Computed values

Task: estimate the r2SCAN+rVV10 result for C₁₄H₁₂N₂NiO₂ in P2₁/c.
Answer: mean atoms-in-molecules (AIM) basin volume for N 14.8 Å³, mean atoms-in-molecules (AIM) basin volume for H 5.7 Å³, mean atoms-in-molecules (AIM) basin volume for Ni 13.8 Å³, mean atoms-in-molecules (AIM) basin volume for C 10.0 Å³ and mean atoms-in-molecules (AIM) basin volume for O 15.4 Å³

Q: What does r2SCAN+rVV10 give for BaLa₉As₈SeS in Cm?
A: The volumetric mass density is 5.89 g cm⁻³, the energy above the convex hull of competing phases is 17 meV atom⁻¹, the atomisation energy per atom is 5.48 eV atom⁻¹ and the total density of states (TDOS) at EF is 0.17 per eV per atom.

Q: What does r2SCAN give for La₂PdCu₃As₄ in P-4m2?
A: The occupied Cu 3d band centre relative to EF is -3.48 eV, the number of electrons in occupied 4s states per As atom is 1.6, the occupied As 4s band centre relative to EF is -11.43 eV, the number of electrons in occupied 4p states per As atom is 3.8 and the occupied As 4p band centre relative to EF is -3.74 eV.

Task: estimate the r2SCAN+rVV10 result for CsK₃ZnBi₂ in P6₃/mmc.
Answer: formation energy relative to the convex hull 0.0 meV atom⁻¹, atomisation energy per atom 1.97 eV atom⁻¹, volumetric mass density 4.13 g cm⁻³ and formation enthalpy with spin-orbit coupling -0.481 eV atom⁻¹